| Crystal | Symmetry | Theory | Result |
|---|---|---|---|
| orthorhombic FeNi$_2$Pd$_5$ | Pbam | DFT (r2SCAN) | total spin moment 6.69 μB/formula unit |
| rhombohedral AgAuCl$_2$ | R$\bar{3}$m | HSEsol | magnetic moment 0.00 μB/formula unit |